At the r2SCAN level, Mo$_{6}$Fe$_{3}$RhN$_{2}$ in P2$_{1}$ shows a field gradient Vzz (Rh) of -0.78 ×10²¹ V/m² and a field gradient's asymmetry (Rh) of 0.81.
At the r2SCAN level, Nd4Si2O7Se3 in I41/amd shows a field gradient Vzz (Si) of -2.76 ×10²¹ V/m² and a field gradient's asymmetry (Si) of 0.93.
At the r2SCAN level, ScPd$_{5}$B in P4/mmm shows a field gradient Vzz (Sc) of -1.07 ×10²¹ V/m², a field gradient's asymmetry (Sc) of 0.00, a quadrupole coupling size (Sc) of 5.69 MHz, a highest NQR line (Sc) of 1.22 MHz, a field gradient Vzz (B) of 0.05 ×10²¹ V/m² and a field gradient's asymmetry (B) of 0.00.
At the r2SCAN level, Hg2GeO4 in Fddd shows a field gradient Vzz (Ge) of 1.43 ×10²¹ V/m², a quadrupole coupling size (Ge) of 6.77 MHz, a highest NQR line (Ge) of 1.10 MHz, a field gradient Vzz (O) of 10.4 ×10²¹ V/m² and a field gradient's asymmetry (O) of 0.85.
According to r2SCAN, Mg4Pd2CuAu in R-3m has a field gradient Vzz (Pd) of -0.18 ×10²¹ V/m², a field gradient's asymmetry (Pd) of 0.00, a quadrupole coupling size (Pd) of 2.91 MHz, a highest NQR line (Pd) of 0.872 MHz, a field gradient Vzz (Cu) of 0.20 ×10²¹ V/m² and a field gradient's asymmetry (Cu) of 0.00.
According to r2SCAN, monoclinic silver carbonate has a field gradient Vzz (Ag) of -10.4 ×10²¹ V/m², a field gradient's asymmetry (Ag) of 0.79, a field gradient Vzz (C) of 2.63 ×10²¹ V/m² and a field gradient's asymmetry (C) of 0.15.
According to r2SCAN, Pd$_{2}$Au$_{4}$Bi$_{3}$ in C2/m has a field gradient Vzz (Pd) of -1.81 ×10²¹ V/m², a field gradient's asymmetry (Pd) of 0.15, a quadrupole coupling size (Pd) of 28.9 MHz and a highest NQR line (Pd) of 8.64 MHz.
According to r2SCAN+rVV10, Hg$_{2}$ZnBr$_{6}$ in C2/c has a field gradient Vzz (Zn) of -4.62 ×10²¹ V/m², a field gradient's asymmetry (Zn) of 0.44, a quadrupole coupling size (Zn) of 13.6 MHz and a highest NQR line (Zn) of 3.95 MHz.
According to r2SCAN+rVV10, Ca2AcPaSb4 in P2/m has a field gradient Vzz (Ac) of 6.92 ×10²¹ V/m² and a field gradient's asymmetry (Ac) of 0.59.
According to r2SCAN+U, Sr$_{3}$Mn$_{2}$ZrO$_{9}$ in P$\bar{3}$m1 has a field gradient Vzz (Mn) of 0.056 ×10²¹ V/m², a field gradient's asymmetry (Mn) of 0.00, a quadrupole coupling size (Mn) of 0.445 MHz, a highest NQR line (Mn) of 0.133 MHz, a field gradient Vzz (Zr) of -1.49 ×10²¹ V/m² and a field gradient's asymmetry (Zr) of 0.00.
According to r2SCAN, TbCuW$_{2}$O$_{8}$ in P$\bar{1}$ has a field gradient Vzz (Cu) of 7.38 ×10²¹ V/m², a field gradient's asymmetry (Cu) of 0.86, a quadrupole coupling size (Cu) of 39.3 MHz and a highest NQR line (Cu) of 21.9 MHz.
According to r2SCAN, CaZn$_{2}$GaAl in I$\bar{4}$m2 has a field gradient Vzz (Al) of -1.63 ×10²¹ V/m², a field gradient's asymmetry (Al) of 0.00, a quadrupole coupling size (Al) of 5.78 MHz and a highest NQR line (Al) of 1.74 MHz.
According to r2SCAN+rVV10, CsKGeSe$_{2}$S in C2/m has a field gradient Vzz (S) of -14.4 ×10²¹ V/m², a field gradient's asymmetry (S) of 0.53, a quadrupole coupling size (S) of 24.2 MHz and a highest NQR line (S) of 12.7 MHz.
According to r2SCAN+rVV10, LaScTe3 in Pnma has a field gradient Vzz (La) of -7.66 ×10²¹ V/m², a field gradient's asymmetry (La) of 0.10, a quadrupole coupling size (La) of 38.2 MHz, a highest NQR line (La) of 8.17 MHz, a field gradient Vzz (Sc) of 1.41 ×10²¹ V/m² and a field gradient's asymmetry (Sc) of 0.25.
At the r2SCAN level, Y$_{4}$PdTe in Pnma shows a field gradient Vzz (Pd) of 8.86 ×10²¹ V/m², a field gradient's asymmetry (Pd) of 0.97, a quadrupole coupling size (Pd) of 141 MHz, a highest NQR line (Pd) of 37.6 MHz, a field gradient Vzz (Te) of -9.86 ×10²¹ V/m² and a field gradient's asymmetry (Te) of 0.64.
According to r2SCAN, HfTi3Zn2 in P4mm has a field gradient Vzz (Hf) of 2.43 ×10²¹ V/m², a field gradient's asymmetry (Hf) of 0.00, a quadrupole coupling size (Hf) of 198 MHz and a highest NQR line (Hf) of 42.4 MHz.
At the r2SCAN level, Sr3Rh4As4 in I-43m shows a field gradient Vzz (As) of -8.22 ×10²¹ V/m², a field gradient's asymmetry (As) of 0.00, a quadrupole coupling size (As) of 61.8 MHz and a highest NQR line (As) of 30.9 MHz.
At the r2SCAN level, NaYZrS$_{4}$ in P2/m shows a field gradient Vzz (Na) of 0.24 ×10²¹ V/m², a field gradient's asymmetry (Na) of 0.70, a quadrupole coupling size (Na) of 0.604 MHz, a highest NQR line (Na) of 0.326 MHz, a field gradient Vzz (Y) of 2.85 ×10²¹ V/m² and a field gradient's asymmetry (Y) of 0.02.
At the r2SCAN level, Y6NiSi2S14 in P3 shows a field gradient Vzz (Ni) of 0.79 ×10²¹ V/m², a field gradient's asymmetry (Ni) of 0.00, a quadrupole coupling size (Ni) of 3.11 MHz and a highest NQR line (Ni) of 1.56 MHz.
According to r2SCAN, Li3Ga(BO3)2 in P-1 has a field gradient Vzz (Ga) of -5.52 ×10²¹ V/m², a field gradient's asymmetry (Ga) of 0.92, a quadrupole coupling size (Ga) of 22.8 MHz and a highest NQR line (Ga) of 12.9 MHz.
According to r2SCAN+rVV10, AgCd$_{3}$Br$_{8}$ in C2/m has a field gradient Vzz (Ag) of 9.52 ×10²¹ V/m² and a field gradient's asymmetry (Ag) of 0.04.
At the r2SCAN level, Fe$_{3}$CoP$_{4}$ in Pm shows a field gradient Vzz (Co) of 0.89 ×10²¹ V/m², a field gradient's asymmetry (Co) of 0.68, a quadrupole coupling size (Co) of 9.04 MHz and a highest NQR line (Co) of 1.84 MHz.
At the r2SCAN level, Ti$_{2}$Ni$_{2}$GaBi in I$\bar{4}$2d shows a field gradient Vzz (Ti) of 1.80 ×10²¹ V/m², a field gradient's asymmetry (Ti) of 0.86, a quadrupole coupling size (Ti) of 10.8 MHz, a highest NQR line (Ti) of 2.13 MHz, a field gradient Vzz (Ni) of 4.25 ×10²¹ V/m² and a field gradient's asymmetry (Ni) of 0.96.
At the r2SCAN+rVV10 level, LiTl$_{2}$LuBr$_{6}$ in P2$_{1}$/c shows a field gradient Vzz (Li) of -0.009 ×10²¹ V/m², a field gradient's asymmetry (Li) of 0.25, a quadrupole coupling size (Li) of 0.0086 MHz, a highest NQR line (Li) of 0.0043 MHz, a field gradient Vzz (Tl) of -3.72 ×10²¹ V/m² and a field gradient's asymmetry (Tl) of 0.63.
According to r2SCAN, UWB$_{4}$ in Cmmm has a field gradient Vzz (W) of 9.30 ×10²¹ V/m² and a field gradient's asymmetry (W) of 0.78.
At the r2SCAN level, Ti$_{6}$NiAl$_{2}$ in P$\bar{6}$2m shows a field gradient Vzz (Ni) of 8.25 ×10²¹ V/m², a field gradient's asymmetry (Ni) of 0.00, a quadrupole coupling size (Ni) of 32.3 MHz, a highest NQR line (Ni) of 16.2 MHz, a field gradient Vzz (Al) of 2.98 ×10²¹ V/m² and a field gradient's asymmetry (Al) of 0.00.
According to r2SCAN, Al$_{2}$Te$_{2}$O$_{7}$ in C2/c has a field gradient Vzz (Al) of 1.36 ×10²¹ V/m², a field gradient's asymmetry (Al) of 0.83, a quadrupole coupling size (Al) of 4.83 MHz, a highest NQR line (Al) of 1.31 MHz, a field gradient Vzz (Te) of -44.5 ×10²¹ V/m² and a field gradient's asymmetry (Te) of 0.15.
At the r2SCAN level, LaY3Al8 in R3m shows a field gradient Vzz (La) of -0.85 ×10²¹ V/m², a field gradient's asymmetry (La) of 0.00, a quadrupole coupling size (La) of 4.21 MHz and a highest NQR line (La) of 0.903 MHz.
According to r2SCAN, Ti$_{8}$Ta in I4/mmm has a field gradient Vzz (Ta) of 1.53 ×10²¹ V/m², a field gradient's asymmetry (Ta) of 0.00, a quadrupole coupling size (Ta) of 117 MHz and a highest NQR line (Ta) of 25.1 MHz.
According to r2SCAN, K2NiF4-type Ba$_{2}$RuO$_{4}$ has a field gradient Vzz (Ba) of -0.42 ×10²¹ V/m², a field gradient's asymmetry (Ba) of 0.00, a quadrupole coupling size (Ba) of 2.42 MHz, a highest NQR line (Ba) of 1.21 MHz, a field gradient Vzz (Ru) of -6.10 ×10²¹ V/m² and a field gradient's asymmetry (Ru) of 0.00.
According to r2SCAN+rVV10, ZnIn$_{2}$TeS$_{3}$ in P1 has a field gradient Vzz (Zn) of 1.23 ×10²¹ V/m², a field gradient's asymmetry (Zn) of 0.17, a quadrupole coupling size (Zn) of 3.63 MHz, a highest NQR line (Zn) of 1.08 MHz, a field gradient Vzz (Te) of -27.5 ×10²¹ V/m² and a field gradient's asymmetry (Te) of 0.40.
According to r2SCAN+rVV10, CsAcHfS$_{4}$ in P2$_{1}$/m has a field gradient Vzz (Hf) of -18.6 ×10²¹ V/m², a field gradient's asymmetry (Hf) of 0.21, a quadrupole coupling size (Hf) of 1512 MHz and a highest NQR line (Hf) of 323 MHz.